Within r2SCAN+rVV10, HfSeS on PdS2 is found to have a binding energy per unit area of 14.4 meV Å⁻², an interlayer separation of 3.20 Å and an interface dipole barrier of 0.0583 eV. Within r2SCAN+rVV10, GaS on Mo0.25W0.75Se2 is found to have a binding energy per unit area of 14.83 meV Å⁻², an interlayer separation of 3.525 Å and an interface dipole barrier of -0.024 eV. Within r2SCAN+rVV10, WSe2 on MoSeTe is found to have a binding energy per unit area of 17.4 meV Å⁻², an interlayer separation of 3.75 Å and an interface dipole barrier of 0.0484 eV. Within r2SCAN+rVV10, monolayer PtTeSe stacked on monolayer MoSSe is found to have a binding energy per unit area of 16.3 meV Å⁻², an interlayer separation of 3.46 Å and an interface dipole barrier of 0.124 eV. Within r2SCAN+rVV10, monolayer SnSb₂Te₄ stacked on monolayer MoSe₂ is found to have a binding energy per unit area of 15.8 meV Å⁻², an interlayer separation of 3.60 Å and an interface dipole barrier of -0.0394 eV. Within r2SCAN+rVV10, monolayer MoSTe stacked on monolayer ZrSe₂ (remark: unreliable, as it has next to no gap) is found to have a binding energy per unit area of 16.5 meV Å⁻² and an interlayer separation of 3.67 Å. PtSeTe on WSe2 was studied in r2SCAN+rVV10, where its binding energy per unit area equals 15.78 meV Å⁻², its interlayer separation equals 3.675 Å and its interface dipole barrier equals -0.012 eV. Within r2SCAN+rVV10, monolayer antimonene stacked on monolayer BiOBr (remark: unreliable, as it has next to no gap) is found to have a binding energy per unit area of 10.68 meV Å⁻², an interlayer separation of 3.69 Å and an interface dipole barrier of 0.029 eV.